| formula | space group | case | functional | remark | result |
|---|---|---|---|---|---|
| monoclinic Ba₄Pd₂Ag₅ | P2/m, No. 10 | - | DFT (r2SCAN) | - | R at λ = 450 nm 43 %; R at λ = 550 nm 45 %; R at λ = 633 nm 46 %; R at λ = 650 nm 47 % |
| hexagonal Ti₄AuC₂S | P-6m2, No. 187 | - | DFT (r2SCAN) | - | log-log slope of magnetic moment versus volume 2.90; bulk modulus 176 GPa |
| orthorhombic BaClBr | Pnma, No. 62 | - | DD-r2SCANH | - | calculated band-gap energy 7.66 eV |
| tetragonal SrCa₄Mg₅ | P4/mmm, No. 123 | - | DFT (r2SCAN) | - | V_zz(Sr) -1.87 ×10²¹ V/m²; asymmetry parameter of the electric field gradient at Sr 0.00; Sr NQCC (absolute value) 13.8 MHz; highest Sr NQR frequency 2.30 MHz |
| tetragonal Na₂CdSnS₄ | I-4, No. 82 | holes | HSE06 with spin–orbit coupling | - | (PF/τ)_max (300 K) 6.8 ×10¹⁰ W/(m K² s); (PF/τ)_max (600 K) 14 ×10¹⁰ W/(m K² s); (PF/τ)_max (900 K) 19 ×10¹⁰ W/(m K² s) |
| tetragonal Hf₃Fe₂In | P4/mmm, No. 123 | (101)-oriented surface, film 11.7 angstroms in thickness | mBEEF | - | work function Φ 3.69 eV |
| hexagonal KCd(CO₃)F | P-6c2, No. 188 | - | DFT (r2SCAN) | - | largest linear electro-optic coefficient 3.32 pm/V; largest EO figure of merit n³r 14.4 pm/V; highest n³r normalized by the relative permittivity in the field direction 1.64 pm/V |
| Eu3Au2 | R-3 | - | DFT (r2SCAN) | - | density of states at the Fermi level 0.73 per eV per atom |
| LaFeC2 | Amm2 | - | DFT (r2SCAN) | - | average volume per atom 14.3 Å³/atom |
| orthorhombic SrTb₂Se₄ | Pnma, No. 62 | - | r2SCAN+rVV10 shifted to the HSE06 gap | 4f levels left out | calculated absorption threshold measured from the band-gap energy 0.71 eV; direct absorption edge (α = 10 μm⁻¹) 3.46 eV; optical absorption coefficient for vertical transitions at a wavelength of 589 nm 0.00 per μm; η_max of an ideal 0.5 μm thick solar cell (direct transitions only) 6.8 % |
| MnNiRuGe | F-43m | - | DFT (r2SCAN) | - | germanium 4s occupation number per atom 1.4; centroid of the occupied Ge 4s PDOS (E_F = 0) -10.34 eV; germanium 4p occupation number per atom 3.1; centroid of the occupied Ge 4p PDOS (E_F = 0) -4.93 eV |
| orthorhombic LiYHf₂N₄ | Cmcm, No. 63 | - | DFT (r2SCAN) | - | energy above the convex hull 52 meV atom⁻¹; E_coh 6.47 eV/atom; mass density 9.09 g/cm^3; formation energy E_f calculated with spin–orbit coupling (SOC) -1.771 eV/atom |
| cubic CaRh₃C | Pm-3m, No. 221 | (100)-oriented surface | DFT (r2SCAN) | - | surface energy 1.76 J m⁻² |
| tetragonal CoRh | P4/nmm, No. 129 | - | MACE-MPA-0 (machine-learned potential) | - | lowest zone-center optical phonon frequency (negative if imaginary) 126.8 1/cm |
| Ba2GaSbO | P21/m | holes | r2SCAN with spin–orbit coupling | The undoped crystal's own electrons and holes change the coefficient by 10 μV/K or more up to 10¹⁹ per cm³ at 600 K and up to 10²⁰ at 900 K, and the second set's often at heavier doping and lower temperature too. Those values, of which some even have their sign reversed, hang on the gap, and on giving electrons and holes the same relaxation time. r2SCAN usually makes a gap too narrow. HSE06 gives these bands a gap of 0.51 eV | S (300 K, doping 1e+18 cm⁻³) 513 uV/K; S (300 K, doping 1e+19 cm⁻³) 318 uV/K; S (300 K, doping 1e+20 cm⁻³) 137 uV/K; S (300 K, doping 1e+21 cm⁻³) 26 uV/K |
| antiperovskite K₃OI | - | native O interstitial | r2SCAN+rVV10 with HSE06 band edges | further charges may be stable | transition level ε(0/1−) measured from the VBM 1.84 eV; transition level ε(0/1−) measured down from the CBM 0.53 eV; transition level ε(1−/2−) measured from the VBM 2.11 eV; transition level ε(1−/2−) measured down from the CBM 0.26 eV |
| tetragonal KNa₃O₂ | P-4m2, No. 115 | - | DFT (r2SCAN) | - | conduction-band effective mass 0.38 m_e |
| rhombohedral CrHgO₂ | R-3m, No. 166 | ↑↑↓↓ | LDA (VWN) | - | calculated band-gap energy 0.00 eV |
| V24CuB35 | Amm2 | no spin | DFT (r2SCAN) | - | calculated band-gap energy 0.00 eV |
| PdCoO₂ on an AlGaN₂(0001) substrate | - | - | DFT (r2SCAN) | - | interfacial energy -2.57 J m⁻² |
| cubic Y₁₂Ni₆Pt | Im-3, No. 204 | - | DFT (r2SCAN) | - | DOS(E_F) (with SOC) 1.02 per eV per atom; cohesive energy with SOC 4.64 eV/atom |
| cubic Zr₆Rh₇Al₁₆ | Fm-3m, No. 225 | - | DFT (r2SCAN) | the magnetic order is undecided | largest local moment 0.16 Bohr magnetons; magnetic polarization J 0.00 T; absolute DOS spin polarization at E_F 0.00 %; energy advantage of parallel spin alignment over the best alternative arrangement -1 meV per magnetic atom |
| KRb2TlCl6 | R-3 | - | hybrid DFT (HSE06) | - | calculated band-gap energy 3.79 eV |
| tetragonal Bi₁₄MoO₂₄ | I4/m, No. 87 | - | r2SCAN shifted to the HSE06 gap | - | calculated absorption threshold measured from the band-gap energy 0.21 eV; direct absorption edge (α = 10 μm⁻¹) 0.97 eV; optical absorption coefficient for vertical transitions at a wavelength of 589 nm 6.2 per μm; η_max of an ideal 0.5 μm thick solar cell (direct transitions only) 16.5 % |